- Fm-3m Ag(100) on Fm-3m KCl(100): r2SCAN+rVV10 (remark: this method failed a lab check: work of separation) work of separation per unit area 0.362 J/m2
- MgRh$_2$ (Cm): r²SCAN mean Bader basin volume V$_{Bader}$ of Mg 5.3 Å3, mean Bader basin volume V$_{Bader}$ of Rh 19.1 Å3
- Sr$_2$Pd$_5$Ge$_4$ (Cmce): r²SCAN electric field gradient V$_{zz}$ at Sr 5.68 ×10²¹ V/m², EFG asymmetry parameter η at the Sr site 0.76, magnitude of the Sr quadrupole coupling constant 41.9 MHz, highest Sr NQR frequency 6.64 MHz, electric field gradient V$_{zz}$ at Ge 9.65 ×10²¹ V/m², EFG asymmetry parameter η at the Ge site 0.28
- Ni$_8$PtAs$_2$ (Cm): r²SCAN formation energy from the elements -0.07 eV atom⁻¹
- Y$_3$ScRh$_4$ (P4/mmm): r²SCAN (remark: metallic, and in good metals electrons carry most of the heat) bulk-to-shear modulus ratio 3.09, longitudinal wave velocity 4.74 km/s, transverse sound velocity 2.26 km/s, average sound velocity 2.54 km/s, θ$_{Debye}$ 283 K, lower limit of lattice thermal conductivity 0.72 W/(m K)
- BaCoGe (P4/nmm): r2SCAN+rVV10 energy of exfoliation 40.9 meV Å⁻², exfoliation energy 115 meV per atom, single-layer electronic density of states at the Fermi energy 0.69 per eV per atom, single-layer work function Φ 2.74 eV, net magnetic moment of the monolayer 0.39 μB per formula unit
- cubic perovskite SrSiO$_3$: SG4 total (electronic + ionic) dielectric constant 19.2 [experiment: SrSiO3 (C2/c): static permittivity 7 (approximate value)]
- V3NiIr2 (Cmmm): r²SCAN n(V 3d) per atom summed over filled states 3.9, V 3d-band center vs. E$_F$ (occupied states) -2.06 eV, n(Ni 3d) per atom summed over filled states 8.8, Ni 3d-band center vs. E$_F$ (occupied states) -2.25 eV, n(Ir 5d) per atom summed over filled states 7.9, Ir 5d-band center vs. E$_F$ (occupied states) -3.64 eV